First-principles data

Nb2CrPd9 in P4/mmm by r2SCAN -> per-atom electron population of the occupied Nb(4d) states 4.0, centre of gravity of the occupied Nb 4d states with respect to the Fermi energy -3.61 eV, per-atom electron population of the occupied Cr(3d) states 4.9, centre of gravity of the occupied Cr 3d states with respect to the Fermi energy -1.44 eV, per-atom electron population of the occupied Pd(4d) states 9.2, centre of gravity of the occupied Pd 4d states with respect to the Fermi energy -3.61 eV
Sc2Mn4Zn3C3 in C2/c by r2SCAN -> per-atom electron population of the occupied Sc(3d) states 2.0, centre of gravity of the occupied Sc 3d states with respect to the Fermi energy -2.58 eV, per-atom electron population of the occupied Mn(3d) states 5.8, centre of gravity of the occupied Mn 3d states with respect to the Fermi energy -2.79 eV, per-atom electron population of the occupied Zn(3d) states 9.9, centre of gravity of the occupied Zn 3d states with respect to the Fermi energy -7.35 eV